At the r2SCAN level, ThVO4Cl (space group C2/m) shows an effective hole mass along the crystallographic c axis of 0.65 m0.

According to r2SCAN+U, manganese oxide (MnO2) (space group Pbcn) has a hole mass along the a-axis of 1.3 m0, an effective mass of holes in the b direction of 2.6 m0 and an effective hole mass along the crystallographic c axis of 2.9 m0.

According to r2SCAN+U, Ca3Cr3(PO4)4 (space group P-1) has an effective hole mass along the crystallographic c axis of 4.5 m0.

According to r2SCAN+rVV10, C12H8Br2CoN4 (space group Pnnm) has an effective hole mass along the crystallographic c axis of 1.9 m0 and a hole mass along the a-axis of 19 m0.

According to r2SCAN+rVV10, BaZnOTe (space group P6_3mc) has a hole effective mass in the ab plane of 0.55 m0 and an effective hole mass along the crystallographic c axis of 3.8 m0.

According to r2SCAN, GaAsO4·H2O (space group C2/c) has an effective mass of holes at an angle of 13° to [10−1] of 2.0 m0, an effective mass of holes in the b direction of 2.6 m0 and an effective mass of holes at an angle of 8° to [101] of 2.9 m0.

According to r2SCAN, silver bismuth molybdenum oxide (AgBiMoO5) (space group C2/c) has an effective hole mass along the crystallographic c axis of 0.16 m0, a m_h* normal to the bc plane of 12 m0 and an effective mass of holes in the b direction of 36 m0.

At the r2SCAN level, cerium titanium oxide (CeTiO4) (space group P2/c) shows a hole mass 17° off the c-axis of 1.0 m0, a m* of holes at 17° from the normal to (100) of 2.2 m0 and an effective mass of holes in the b direction of 2.3 m0.

According to r2SCAN, silver palladium indium fluoride (AgPdInF6) (space group P4_2nm) has a hole effective mass in the ab plane of 6.6 m0.

According to r2SCAN, CsPuO2(CO3) (space group P6_3/mmc) has a hole effective mass in the ab plane of 29 m0.

According to r2SCAN+rVV10, C17H16ClN2O2P (space group P-1) has a hole effective mass m_h* at 13° from [100] of 1.8 m0 and a hole mass 14° off the (010) normal of 7.6 m0.

At the r2SCAN+U level, cesium copper iron fluoride (CsCuFeF6) (space group P1) shows an effective hole mass m_h parallel to [101] of 9.1 m0.

At the r2SCAN level, barium scandium molybdenum oxide (Ba3Sc2MoO9) (space group P-3m1) shows a hole effective mass in the ab plane of 1.9 m0 and an effective hole mass along the crystallographic c axis of 5.1 m0.

According to r2SCAN+rVV10, MgIBr (space group P2_1/m) has an effective mass of holes in the b direction of 0.31 m0 and a hole mass along the a-axis of 2.5 m0.

At the r2SCAN+U+rVV10 level, francium cobalt chloride (FrCoCl3) (space group P6_3/mmc) shows a hole effective mass in the ab plane of 3.9 m0 and an effective hole mass along the crystallographic c axis of 2.5 m0.

At the r2SCAN level, RaMg(CO3)2 (space group R-3m) shows a hole effective mass in the ab plane of 1.4 m0 and an effective hole mass along the crystallographic c axis of 9.3 m0.